Compound, Symmetry, Method, Result
InGaBP3, Imm2, LDA, cell volume V (Z = 2) 216.2 Å³
potassium manganese sulfide (K2Mn4S5), C2/m, r2SCAN, volume of the conventional unit cell (22 atoms) 544.7 Å³
barium strontium zirconium oxide (BaSrZr2O6), Imm2, SevenNet-l3i5+D3(BJ) (machine-learned potential), volume of the conventional unit cell 292.5 Å³; number of formula units Z 2
AlTeBr, P63mc, r2SCAN+rVV10, unit cell volume 194.8 Å³; number of atoms in the cell 6
In3AlP2N2, Pmm2, SOGGA, conventional cell volume 146.7 Å³; number of formula units Z 1
Hf-Pd-Al compound HfPd2Al, P6_3/mmc, PBEsol, volume of the conventional unit cell 132.5 Å³; number of atoms in the cell 8
titanium indium nitride (Ti6In2N), Fm-3m, PET-OMAD-S (machine-learned potential), conventional cell volume 563.9 Å³; number of formula units Z 4
lithium iron oxide (Li2FeO3), C2/c, r2SCAN+U, cell volume (24 atoms) 199.7 Å³; volume per atom 8.320 Å³